First-principles data

FeWB (space group Pnma) | r2SCAN | energy above the convex hull 14 meV atom⁻¹ | cohesive energy per atom 6.58 eV atom⁻¹ | density of states at the Fermi energy 0.57 per eV per atom | unrenormalised electronic heat capacity coefficient 4.02 mJ/(mol K²) | density ρ 13.25 g/cm^3 | ΔHf (incl. SOC) -0.289 eV atom⁻¹
Co2Sc2Si (space group Immm) | PBEsol+DMFT | γ 13.155 mJ/(mol K²)
Zr13Sc3 (space group Amm2) | r2SCAN | energy above the convex hull 85 meV atom⁻¹ | cohesive energy per atom 5.31 eV atom⁻¹ | density of states at the Fermi energy 1.50 per eV per atom | unrenormalised electronic heat capacity coefficient 56.8 mJ/(mol K²) | density ρ 5.84 g/cm^3
Co2Se3 (cobalt(III) selenide) (space group R-3c) | PBEsol+DMFT | γ 6.110 mJ/(mol K²)
ScRh3 (space group Pm-3m) | r2SCAN | heat capacity at constant volume (50 K) 26.0 J/(mol K) | heat capacity at constant volume (100 K) 64.4 J/(mol K) | heat capacity at constant volume (200 K) 88.4 J/(mol K) | heat capacity at constant volume (298 K) 94.4 J/(mol K) | heat capacity at constant volume (600 K) 98.4 J/(mol K) | heat capacity at constant volume (1000 K) 99.2 J/(mol K)
MoInO4 (space group Cmmm) | r2SCAN+U | heat capacity at constant volume (50 K) 15.6 J/(mol K) | heat capacity at constant volume (100 K) 45.0 J/(mol K) | heat capacity at constant volume (200 K) 89.4 J/(mol K) | heat capacity at constant volume (298 K) 113.4 J/(mol K) | heat capacity at constant volume (600 K) 138.6 J/(mol K) | heat capacity at constant volume (1000 K) 145.2 J/(mol K)
MgBa3Si2O8 (space group P-3) | r2SCAN | heat capacity at constant volume (50 K) 59 J/(mol K) | heat capacity at constant volume (100 K) 130 J/(mol K) | heat capacity at constant volume (200 K) 214 J/(mol K) | heat capacity at constant volume (298 K) 260 J/(mol K) | heat capacity at constant volume (600 K) 318 J/(mol K) | heat capacity at constant volume (1000 K) 336 J/(mol K)
Ni2Co7Y3 (space group R-3m) | r2SCAN | energy above the convex hull 53 meV atom⁻¹ | cohesive energy per atom 4.69 eV atom⁻¹ | density of states at the Fermi energy 0.87 per eV per atom | unrenormalised electronic heat capacity coefficient 24.6 mJ/(mol K²) | density ρ 7.61 g/cm^3
Fe2Co2SiGe (space group Pmn21) | PBEsol+DMFT | γ 119.10 mJ/(mol K²)
BiCu2O4 (space group Fddd) | r2SCAN+U | energy above the convex hull 113 meV atom⁻¹ | density of states at the Fermi energy 0.27 per eV per atom | unrenormalised electronic heat capacity coefficient 4.48 mJ/(mol K²) | density ρ 7.95 g/cm^3 | ΔHf (incl. SOC) -0.796 eV atom⁻¹
V2Al5Zn (space group Cmmm) | PBEsol+DMFT | γ 12.784 mJ/(mol K²)
NiPtRu2 (space group Pmmm) | PET-OMAD-S (machine-learned potential) | min. optical phonon freq. at Γ (imag. as negative) 143.0 1/cm | average linear thermal expansion coefficient at room temperature 8.249 ppm/K | Grüneisen γ(300 K) 2.369 | isobaric heat capacity at room temperature 95.80 J/(mol K) | entropy at 298.15 K 126.44 J/(mol K)
PbNb5Zr2 (space group P4/mmm) | a learned potential, harmonic, at constant volume, on a structure that the potential relaxed and DFT didn't | harmonic heat capacity at 298 K by a learned potential 191.2 J/(mol K)
CrRu2Ge (space group P4/mmm) | r2SCAN | energy above the convex hull 105 meV atom⁻¹ | cohesive energy per atom 5.19 eV atom⁻¹ | density of states at the Fermi energy 0.28 per eV per atom | unrenormalised electronic heat capacity coefficient 2.68 mJ/(mol K²) | density ρ 10.13 g/cm^3
Ga6FeY2, (111)-oriented film, roughly 15 angstroms thick, using the ordered phase's crystallographic axes | PBEsol+DMFT | γ 30.969 mJ/(mol K²)
IrZn4 (space group Im-3m) | r2SCAN | energy above the convex hull 102 meV atom⁻¹ | cohesive energy per atom 2.75 eV atom⁻¹ | density of states at the Fermi energy 0.48 per eV per atom | unrenormalised electronic heat capacity coefficient 5.70 mJ/(mol K²) | density ρ 8.10 g/cm^3 | ΔHf (incl. SOC) -0.143 eV atom⁻¹
Ga5CuO8 (space group F-43m) | r2SCAN | heat capacity at constant volume (50 K) 36 J/(mol K) | heat capacity at constant volume (100 K) 99 J/(mol K) | heat capacity at constant volume (200 K) 207 J/(mol K) | heat capacity at constant volume (298 K) 266 J/(mol K) | heat capacity at constant volume (600 K) 325 J/(mol K) | heat capacity at constant volume (1000 K) 340 J/(mol K)
AuCuSc4C2 (space group P-6m2) | r2SCAN | energy above the convex hull 112 meV atom⁻¹ | cohesive energy per atom 5.35 eV atom⁻¹ | density of states at the Fermi energy 0.53 per eV per atom | unrenormalised electronic heat capacity coefficient 10.08 mJ/(mol K²) | density ρ 5.92 g/cm^3 | ΔHf (incl. SOC) -0.522 eV atom⁻¹
PtFe2Sc6 (space group Immm) | r2SCAN | energy above the convex hull 86 meV atom⁻¹ | cohesive energy per atom 4.67 eV atom⁻¹ | density of states at the Fermi energy 0.93 per eV per atom | unrenormalised electronic heat capacity coefficient 19.71 mJ/(mol K²) | density ρ 5.46 g/cm^3 | ΔHf (incl. SOC) -0.317 eV atom⁻¹
Al4GaPt (space group I41/amd) | r2SCAN | energy above the convex hull 0.0 meV atom⁻¹ | cohesive energy per atom 4.37 eV atom⁻¹ | density of states at the Fermi energy 0.23 per eV per atom | unrenormalised electronic heat capacity coefficient 3.24 mJ/(mol K²) | density ρ 5.87 g/cm^3 | ΔHf (incl. SOC) -0.551 eV atom⁻¹
NbS (space group P-6m2) | PET-OMAD-S (machine-learned potential) | min. optical phonon freq. at Γ (imag. as negative) 336.0 1/cm | average linear thermal expansion coefficient at room temperature 8.615 ppm/K | in-plane (⊥ c) coefficient of linear thermal expansion at room temperature 4.164 ppm/K | linear thermal expansivity along c at room temperature 17.52 ppm/K | Grüneisen γ(300 K) 1.808 | isobaric heat capacity at room temperature 44.88 J/(mol K)
Ga3NiY4 (space group Pmm2) | r2SCAN | energy above the convex hull 47 meV atom⁻¹ | cohesive energy per atom 4.33 eV atom⁻¹ | density of states at the Fermi energy 0.68 per eV per atom | unrenormalised electronic heat capacity coefficient 12.80 mJ/(mol K²) | density ρ 5.63 g/cm^3
Mg2V2O7 (space group C2/m) | r2SCAN | phonon entropy Sph(50 K) 13 J/(mol K) | phonon entropy Sph(100 K) 47 J/(mol K) | phonon entropy Sph(200 K) 129 J/(mol K) | phonon entropy Sph(298 K) 200 J/(mol K) | phonon entropy Sph(600 K) 359 J/(mol K) | phonon entropy Sph(1000 K) 491 J/(mol K); vs experiment: Mg2V2O7 (phase not stated): standard entropy 200 J/(mol K) (298 K)
ScCoC2 (space group P4/nmm) | r2SCAN | heat capacity at constant volume (50 K) 4.8 J/(mol K) | heat capacity at constant volume (100 K) 23.2 J/(mol K) | heat capacity at constant volume (200 K) 54.8 J/(mol K) | heat capacity at constant volume (298 K) 71.6 J/(mol K) | heat capacity at constant volume (600 K) 90.0 J/(mol K) | heat capacity at constant volume (1000 K) 96.0 J/(mol K)
NbHf2Ca3N6 (space group C2/m) | r2SCAN | energy above the convex hull 12 meV atom⁻¹ | cohesive energy per atom 6.18 eV atom⁻¹ | density of states at the Fermi energy 0.17 per eV per atom | unrenormalised electronic heat capacity coefficient 4.8 mJ/(mol K²) | density ρ 7.16 g/cm^3 | ΔHf (incl. SOC) -1.664 eV atom⁻¹
Y12Ni5Bi (space group Immm) | r2SCAN | energy above the convex hull 1 meV atom⁻¹ | cohesive energy per atom 4.53 eV atom⁻¹ | density of states at the Fermi energy 0.84 per eV per atom | unrenormalised electronic heat capacity coefficient 35.8 mJ/(mol K²) | density ρ 5.73 g/cm^3 | ΔHf (incl. SOC) -0.354 eV atom⁻¹
LaCu4Ga8 (space group I4/mmm) | r2SCAN | energy above the convex hull 77 meV atom⁻¹ | cohesive energy per atom 3.48 eV atom⁻¹ | density of states at the Fermi energy 0.31 per eV per atom | unrenormalised electronic heat capacity coefficient 9.4 mJ/(mol K²) | density ρ 7.70 g/cm^3
PaHCl2 (space group P63/mmc) | r2SCAN+rVV10 | energy above the convex hull 0.0 meV atom⁻¹ | cohesive energy per atom 4.56 eV atom⁻¹ | density of states at the Fermi energy 0.04 per eV per atom | unrenormalised electronic heat capacity coefficient 0.36 mJ/(mol K²) | density ρ 6.05 g/cm^3 | ΔHf (incl. SOC) -1.584 eV atom⁻¹
Li2UBr6 (space group C2/m) | r2SCAN+U | phonon entropy Sph(50 K) 88.2 J/(mol K) | phonon entropy Sph(100 K) 189.0 J/(mol K) | phonon entropy Sph(200 K) 323.1 J/(mol K) | phonon entropy Sph(298 K) 407.7 J/(mol K) | phonon entropy Sph(600 K) 561.6 J/(mol K) | phonon entropy Sph(1000 K) 675.9 J/(mol K)
VCuSbO6 (space group Pc) | harmonic phonons (r2SCAN+U, with PBEsol+U's Born charges) | upper limit over lower limit of the lowest-frequency gap in the r2SCAN+U phonon spectrum (set to 1 without a gap) 1 | vibrational zero-point energy at the r2SCAN+U level 71.2 meV atom⁻¹ | vibrational entropy at 298 K (r2SCAN+U) 157.5 J/(mol K) | phonon heat capacity at 298 K in the harmonic approximation (r2SCAN+U) 166.5 J/(mol K)
In8Ag4Ca (space group I4/mmm) | r2SCAN | energy above the convex hull 45 meV atom⁻¹ | cohesive energy per atom 2.66 eV atom⁻¹ | density of states at the Fermi energy 0.30 per eV per atom | unrenormalised electronic heat capacity coefficient 9.2 mJ/(mol K²) | density ρ 7.83 g/cm^3
Ni4Sc3Si4 (space group Immm) | r2SCAN | phonon entropy Sph(50 K) 10 J/(mol K) | phonon entropy Sph(100 K) 58 J/(mol K) | phonon entropy Sph(200 K) 174 J/(mol K) | phonon entropy Sph(298 K) 264 J/(mol K) | phonon entropy Sph(600 K) 442 J/(mol K) | phonon entropy Sph(1000 K) 580 J/(mol K)